Simulation summary

1. ordered Mg0.75Zn0.25Te (P-43m, #215), substitutional lithium impurity at the zinc site (Li_Zn), in the growth regime where the defect forms most readily: r2SCAN+rVV10 with HSE06 band edges (remark: further charges may be stable) defect formation energy at mid-gap 0.05 eV
2. ZrCaGeO5 (P-1, #2), substitutional nitrogen impurity at the oxygen site (N_O), Wyckoff position 2i (0.31, 0.89, 0.63), at the chemical potential limit that most favours the defect: r2SCAN with HSE06 band edges (remark: further charges may be stable) defect formation energy at mid-gap 2.54 eV
3. RbH2PO2 (Pnma), Cl on O's site, in equilibrium with the phases into which the crystal would decompose: r2SCAN with HSE06 band edges (remark: further charges may be stable) defect formation energy at mid-gap 2.35 eV
4. Mg2CdZnS4 (I-42m), S vacancy, in the growth that favours it most: r2SCAN with HSE06 band edges defect formation energy at mid-gap 2.14 eV
5. sulvanite-type VCu3Te4, substitutional magnesium impurity at the copper site (Mg_Cu), in the growth regime where the defect forms most readily: r2SCAN+rVV10 with HSE06 band edges (remark: further charges may be stable) defect formation energy at mid-gap 1.20 eV
6. NiAs-type MgTe (P63/mmc), Cu on Mg's site, in the growth that favours it most: r2SCAN+rVV10 with HSE06 band edges (remark: further charges may be stable) defect formation energy at mid-gap 0.90 eV
7. GaCdPS (R3m, #160), gallium-site vacancy (V_Ga), in the growth regime where the defect forms most readily: r2SCAN with HSE06 band edges defect formation energy at mid-gap 3.12 eV
8. magnesium palladium platinum oxide MgPd2PtO6 (Cmmm, #65), magnesium-site vacancy (V_Mg), in equilibrium with the competing phases the host would decompose into: r2SCAN with HSE06 band edges defect formation energy at mid-gap 2.07 eV
9. Hf3SiO8 (I-42m), interstitial H, in the growth that favours it most: r2SCAN with HSE06 band edges defect formation energy at mid-gap 1.41 eV
10. CaSrNF (R3m, #160), calcium-on-strontium antisite (Ca_Sr), in the growth regime where the defect forms most readily: r2SCAN with HSE06 band edges defect formation energy at mid-gap 0.00 eV
11. tuite (Ca3P2O8), lithium at an interstitial site (Li_i), in the growth regime where the defect forms most readily: r2SCAN with HSE06 band edges (remark: further charges may be stable) defect formation energy at mid-gap 2.43 eV
12. ZnCd2Se2S (Cmc2_1, #36), substitutional lithium impurity at the cadmium site (Li_Cd), in the growth regime where the defect forms most readily: r2SCAN+rVV10 with HSE06 band edges (remark: further charges may be stable) defect formation energy at mid-gap 0.18 eV
13. magnesium titanium nitride Mg4TiN4 (P-1, #2), substitutional aluminum impurity at the magnesium site (Al_Mg), Wyckoff position 2i (0.25, 0.74, 0.5), at the chemical potential limit that most favours the defect: r2SCAN with HSE06 band edges defect formation energy at mid-gap -0.28 eV
14. ZnBeGe2As4 (I-42m, #121), substitutional samarium impurity at the zinc site (Sm_Zn), in the growth regime where the defect forms most readily: r2SCAN with HSE06 band edges defect formation energy at mid-gap 2.98 eV
15. ZnBeTe2 (Pmn21), interstitial Te, in the growth that favours it most: r2SCAN+rVV10 with HSE06 band edges (remark: further charges may be stable) defect formation energy at mid-gap 3.46 eV
16. 1T-ZrS2 (P-3m1), F on S's site, in the growth that favours it most: r2SCAN+rVV10 with HSE06 band edges (remark: further charges may be stable) defect formation energy at mid-gap 0.32 eV
17. Hg2Cd2ZnTe5 (I-4m2), Cd vacancy, in the growth that favours it most: r2SCAN+rVV10 with HSE06 band edges (remark: further charges may be stable) defect formation energy at mid-gap 0.93 eV
18. Sc2GeTe4 (C2/m), As on Ge's site, in the growth that favours it most: r2SCAN+rVV10 with HSE06 band edges (remark: further charges may be stable) defect formation energy at mid-gap 0.62 eV
19. Ca(OH)Cl (P63mc), Cl on O's site, in the growth that favours it most: r2SCAN with HSE06 band edges defect formation energy at mid-gap 2.21 eV
20. hafnium selenide HfSe3 (P2_1/m, #11), substitutional chlorine impurity at the selenium site (Cl_Se), 2e (0.74, 0.25, 0.45), under optimal growth conditions for forming this defect: r2SCAN+rVV10 with HSE06 band edges (remark: further charges may be stable) defect formation energy at mid-gap 0.66 eV
21. YVO4 (I41/amd), Zr on Y's site, in the growth that favours it most: r2SCAN with HSE06 band edges (remark: further charges may be stable) defect formation energy at mid-gap -0.81 eV
22. AgNiSbS3 (P212121), Ag vacancy, in the growth that favours it most: r2SCAN with HSE06 band edges (remark: further charges may be stable) defect formation energy at mid-gap 0.46 eV
23. CdCu2SiSe3S (Cm, #8), substitutional lithium impurity at the cadmium site (Li_Cd), in the growth regime where the defect forms most readily: r2SCAN with HSE06 band edges defect formation energy at mid-gap 0.00 eV
24. Sb2Se3 (C2/m, #12), hydrogen at an interstitial site (H_i), in the growth regime where the defect forms most readily: r2SCAN+rVV10 with HSE06 band edges defect formation energy at mid-gap 1.27 eV